Calculated properties

DFT (r2SCAN) run on Sc8Ge3Se4S (R-3m, no. 166) finished: G-modulus = 57.2 GPa, modulus of elasticity = 140 GPa, Poisson's ratio ν = 0.22, density = 4.70 g cm⁻³, B = 84.1 GPa, universal anisotropic index = 0.33
r²SCAN+rVV10 run on Pnma IrGe(001) on F-43m BN(100) finished: shortest nearest-neighbour distance across the interface = 1.89 angstrom, dipole-induced potential shift at the interface = 0.29 eV
DFT (r2SCAN) run on Tl2Ag(CO3)2 (C2/m) finished: spacing between the uppermost valence band and the next one of like spin = 0.34 eV
DFT (r2SCAN) run on BaRuSn4 (I4/mcm, no. 140) finished: Sn 5p PDOS per atom integrated over occupied states = 2.7, tin 5p band centre (filled states only, Fermi level at zero) = -2.81 eV
DFT (r2SCAN) run on In3AsTeSe2 (Cm) (remark: signs depend on the cell's orientation) finished: second harmonic generation (SHG) coefficient d32 = -83.4 pm/V, second harmonic generation (SHG) coefficient d11 = 59.7 pm/V, second harmonic generation (SHG) coefficient d13 = -48.2 pm/V, second harmonic generation (SHG) coefficient d12 = -19.4 pm/V, second harmonic generation (SHG) coefficient d33 = 17.0 pm/V, second harmonic generation (SHG) coefficient d31 = 14.6 pm/V
r²SCAN+rVV10 run on RbKGeSe3 (P-1, no. 2) finished: volume = 32 A^3/atom
DFT (r2SCAN) run on BaNiIrGa (R3m, no. 160) finished: main component Vzz of the EFG tensor at Ba = -19.3 ×10²¹ V/m², Ba-site field-gradient asymmetry parameter = 0.00, magnitude of the Ba quadrupole coupling constant = 110 MHz, highest zero-field quadrupole resonance frequency of the Ba nuclei = 55.1 MHz, main component Vzz of the EFG tensor at Ni = -2.91 ×10²¹ V/m², Ni-site field-gradient asymmetry parameter = 0.00
DFT (r2SCAN) run on Mg2Ir5GaB2 (P4/mbm, no. 127), indium substitutional on gallium, 1/4 substitution finished: substitutional energy = 1.4 eV
hybrid DFT (HSE06) run on SnCdZn6Se8 (P-42m) finished: computed bandgap energy = 0.7 eV
hybrid DFT (HSE06) run on DyAuGe (P6_3mc, no. 186), holes in the valence band finished: Seebeck coefficient at 600 K and a carrier concentration of 1e+18 cm⁻³ = -26 μV K⁻¹, Seebeck coefficient at 600 K and a carrier concentration of 1e+19 cm⁻³ = -25 μV K⁻¹, Seebeck coefficient at 600 K and a carrier concentration of 1e+20 cm⁻³ = -9 μV K⁻¹
DFT (r2SCAN) run on La2Ir4Ge3P (P-4m2, no. 115) finished: interband contribution to ε2 at 3 eV = 13, interband contribution to ε2 at 5 eV = 11
DFT (r2SCAN) run on Pd3Cu4 (R-3, no. 148), zinc substitutional on palladium, 16.7% Zn substitution (remark: doubtful: the average over energy may be far from the value at the Fermi level itself, and can even change the other way) finished: DOS near EF (about ±0.4 eV) = 0.351 states/eV per atom
r²SCAN+rVV10 run on KNa2BiCl6 (R3, no. 146) finished: energy above the hull (EAH) = 23 meV atom⁻¹, cohesive energy Ec = 3.18 eV per atom, density = 3.01 g cm⁻³, formation energy with SOC = -1.771 eV per atom
DFT (r2SCAN) run on AuGeS (Pmn2_1, no. 31) finished: small-sphere absorption in water over the 400–700 nm range = 13 μm²/μm³, small-sphere absorption in water over the 700–1350 nm range = 7.0 μm²/μm³
hybrid DFT (HSE06) run on Zr6GaBi (Pm-3), Y substituting for Zr, 1 in 24 finished: substitutional energy = 0.3 eV
DFT (r2SCAN) run on Bi–ZnO(000-1) interface finished: interfacial energy = 1.02 J/m²